| Formula | Functional | Remark | Result |
|---|---|---|---|
| P4/nmm ZrSiS(001) on R-3m CaCN2(01-12) | r2SCAN+rVV10 | this method failed a lab check: work of separation | work of separation 0.708 J/m^2 |
| film of pyrite-type platinum diarsenide (100) on orthorhombic molybdenum trioxide (100) | r2SCAN+rVV10 | - | work of separation 0.38 J/m^2; d$_{min}$ (film–substrate) 1.78 Å; interfacial dipole -1.60 eV |
| film of hexagonal SrCuAs(0001) on trigonal BaMg$_2$Bi$_2$(0001) | r2SCAN+rVV10 | - | work of separation 1.37 J/m^2; d$_{min}$ (film–substrate) 2.73 Å; interfacial dipole -1.89 eV |
| film of rock-salt potassium fluoride (100) on rhombohedral Sr$_3$P$_2$O$_8$(01$\bar{1}$2) | r2SCAN+rVV10 | - | work of separation 0.581 J/m^2; d$_{min}$ (film–substrate) 2.40 Å; interfacial dipole -1.21 eV |